Crystal	Symmetry	Case	Functional	Remark	Result
HoRhSi	Pnma	-	r2SCAN	-	states at the Fermi level per eV per atom of its element (Ho 5d) 0.45; states at the Fermi level per eV per atom of its element (Rh 4d) 0.37; states at the Fermi level per eV per atom of its element (Si 3p) 0.31
La4Te3S4	C2/m	-	HSE06	-	electronic permittivity 6.41; refractive index 2.53; birefringence 0.228; reflectance below the gap 0.188; electronic polarisability 54.2 Å³ per formula unit
orthorhombic palladium disulfide	-	2D sheet, 1 layer	r2SCAN	doubtful: it includes the strain energy of another functional's geometry	formation energy -0.32 eV per atom
gamma-zinc dichloride	-	at 300 K	r2SCAN+rVV10	-	lattice thermal conductivity within one 100 nm grain (a) 3.4 W/(m K); lattice thermal conductivity within one 100 nm grain (b) 3.4 W/(m K); lattice thermal conductivity within one 100 nm grain (c) 0.37 W/(m K)
Na3In(PO4)2	C2/m	holes	r2SCAN + spin-orbit coupling	-	highest power factor over relaxation time (300 K) 7.1 ×10¹⁰ W/(m K² s); highest power factor over relaxation time (600 K) 17 ×10¹⁰ W/(m K² s); highest power factor over relaxation time (900 K) 21 ×10¹⁰ W/(m K² s)
CoCuLaY	Amm2	-	r2SCAN + spin-orbit coupling	-	spin magnetisation 0.06 T
CaCuGa2Pd	I-4m2	-	r2SCAN	-	formation energy -0.53 eV per atom
Ge3P4	P-43m	-	r2SCAN	-	bulk modulus 64 GPa